## TaTiVN3 (P3)
PBEsol+DMFT results
electronic heat capacity coefficient γ: 4.668 mJ/(mol K²)

## AgRh2Y3 (P4/mmm)
PBEsol+DMFT results
electronic heat capacity coefficient γ: 8.880 mJ/(mol K²)

## Ba2AuNiSb2 (P-6m2)
PBEsol+DMFT results
electronic heat capacity coefficient γ: 35.892 mJ/(mol K²)

## Mo5Nb (Cmmm)
PBEsol+DMFT results
electronic heat capacity coefficient γ: 8.322 mJ/(mol K²)

## FePdSe4 (P2_1/c)
PBEsol+DMFT results
electronic heat capacity coefficient γ: 13.452 mJ/(mol K²)

## BaGa2Ni (R-3m), on the lattice of BaIrGa2
PBEsol+DMFT results
electronic heat capacity coefficient γ: 7.756 mJ/(mol K²)

## Ag2AuO6Pd3 (P2/m)
PBEsol+DMFT results
electronic heat capacity coefficient γ: 18.82 mJ/(mol K²)

## HfPdZr2 (P4/mmm)
PBEsol+DMFT results
electronic heat capacity coefficient γ: 7.352 mJ/(mol K²)

## BFe (Cmcm), +2.25% shear strain between [100] and [001]
PBEsol+DMFT results
electronic heat capacity coefficient γ: 28.88 mJ/(mol K²)
measured: unstrained BFe (Pnma): Sommerfeld coefficient 10.33 mJ/(mol K²)

## Ta3Mo4 (I4/mmm)
PBEsol+DMFT results
electronic heat capacity coefficient γ: 9.065 mJ/(mol K²)

## Al3Co2Ni (P3m1), (11-20)-oriented surface, 4.0 Å film
PBEsol+DMFT results
electronic heat capacity coefficient γ: 86.70 mJ/(mol K²)

## FTi (R-3m), at 3 GPa
PBEsol+DMFT results
electronic heat capacity coefficient γ: 1.654 mJ/(mol K²)